With r2SCAN+rVV10, we obtain for Sb<sub>4</sub>SiTe<sub>7</sub> (P-3m1) a bulk modulus of 34 GPa.